- TlHHfF6 (space group P1): DFT-PBEsol density 5.048 g/cm³, mean distance to the nearest neighbour 1.757 Å, lattice constant c 6.289 Å, mean distance from the Hf site to its 6 nearest neighbours 2.018 Å
- RuNbO₄ (space group C2/m), spin polarisation off: DFT-r2SCAN density 6.43 g/cm³, cohesive energy 6.04 eV/atom, states at Fermi level 0.561 per eV per atom
- amorphous Hf60La33Sc7 oxide: r2SCAN+rVV10 (remark: a learned potential made the glass) density 7.844 g/cm³, Young's modulus 117.264 GPa, mean coordination of the cations 6.384, mean bond length 2.240 Å, formation energy -3.752 eV/atom
- Ba3AlO5 (space group I4/mcm): DFT-r2SCAN density 5.65 g/cm³, energy above competing phases 55 meV/atom, cohesive energy 5.50 eV/atom, states at Fermi level 0.51 per eV per atom
- Cr₂GeN (space group Cmcm): DFT-r2SCAN density 6.75 g/cm³, energy above competing phases 84 meV/atom, cohesive energy 4.26 eV/atom, states at Fermi level 0.69 per eV per atom
- CrTiO₃ (space group P1̄): r2SCAN+U density 4.78 g/cm³, energy above competing phases 26 meV/atom
- YTiSbO₆ (space group P312): DFT-r2SCAN density 5.23 g/cm³, energy above competing phases 20 meV/atom, cohesive energy 6.00 eV/atom
- Ba3ZnO4 (space group R-3c): DFT-r2SCAN density 6.03 g/cm³, energy above competing phases 27 meV/atom, cohesive energy 4.87 eV/atom
- La12Mo11O36 (space group P-1): r2SCAN+U density 6.81 g/cm³
- orthorhombic Ba₂SiO₄: DFT-r2SCAN density 5.44 g/cm³, energy above competing phases -76 meV/atom, cohesive energy 6.14 eV/atom [expt.: density = 5.48 g/cm³ (Eu2+-activated phosphor)]
- Mn₃ZrS₅ (space group C2/m): r2SCAN+rVV10 density 4.32 g/cm³, energy above competing phases 13 meV/atom, cohesive energy 4.85 eV/atom
- CuCd₂GaTe₄ (space group I4̄2m): r2SCAN+rVV10 density 5.90 g/cm³, energy above competing phases 24 meV/atom, cohesive energy 2.87 eV/atom
- C15 Laves phase CeIr₂: DFT-r2SCAN density 15.97 g/cm³, energy above competing phases -96 meV/atom, cohesive energy 6.90 eV/atom
- YInN₂ (space group R3m): DFT-r2SCAN density 6.30 g/cm³, energy above competing phases 69 meV/atom, cohesive energy 4.99 eV/atom, states at Fermi level 0.17 per eV per atom
- KAlBi (space group C2/c): DFT-r2SCAN density 4.16 g/cm³, energy above competing phases 124 meV/atom, cohesive energy 2.48 eV/atom, states at Fermi level 0.11 per eV per atom
- SrCdCl₄ (space group I4₁/a): DFT-r2SCAN density 3.47 g/cm³, energy above competing phases 15 meV/atom, cohesive energy 3.42 eV/atom
- a-Ge–Se–S (28 at.% Ge, 16 at.% Se and 56 at.% S): r2SCAN+rVV10 (remark: a learned potential made the glass) density 2.882 g/cm³, Young's modulus 12.090 GPa, mean coordination 2.557, mean bond length 2.251 Å, formation energy -0.219 eV/atom
- Sb₂TeI (space group R3̄m): r2SCAN+rVV10 density 5.88 g/cm³, energy above competing phases 17 meV/atom, cohesive energy 2.57 eV/atom, states at Fermi level 0.01 per eV per atom
- Y2Sc2SeS3 (space group Pm): DFT-r2SCAN density 4.518 g/cm³, mean distance to the nearest neighbour 2.648 Å, lattice constant a 6.533 Å, lattice constant b 3.758 Å, lattice constant c 6.980 Å, β of the conventional cell 108.2 °
- La₃CuO₅ (space group P1̄): r2SCAN+rVV10 density 6.21 g/cm³, energy above competing phases 49 meV/atom, cohesive energy 6.62 eV/atom
- delta-Pd2Al3 (space group P-3m1): DFT-r2SCAN density 6.14 g/cm³, energy above competing phases -43 meV/atom, cohesive energy 4.60 eV/atom, states at Fermi level 0.22 per eV per atom [expt.: density = 6.132 g/cm³ (X-ray)]
- ZnGaAlO4 (space group Imma): DFT-r2SCAN density 5.42 g/cm³, energy above competing phases 8 meV/atom, cohesive energy 5.18 eV/atom
- Mn₃O₂F₆ (space group Pc): r2SCAN+U density 4.13 g/cm³
- Sc₂TiO₅ (space group Cm): DFT-r2SCAN density 3.55 g/cm³, cohesive energy 6.93 eV/atom